Simulation summary

crystal & symmetry & system & theory & result \\
\hline
CaZr2SO8 & Cmmm & - & HSE06+BSE & binding energy of the first direct exciton 0.647 eV; refractive index n at 589 nm with electron-hole interaction 2.093 \\
KNdTi$_{2}$O$_{6}$ & Fm-3m, #225 & - & r2SCAN+rVV10 & bulk modulus K 204 GPa \\
Na$_{2}$Sn$_{3}$Te$_{6}$ & C2/m, #12 & - & r2SCAN+rVV10 & density of states at the Fermi energy including spin-orbit interaction 0.41 per eV per atom \\
cotunnite-type calcium dihydride & - & point defect Li$_{i}$ & DFT-HSE06 & (1+/0) donor level above the valence band 3.97 eV; (1+/0) donor level below the conduction band 0.09 eV \\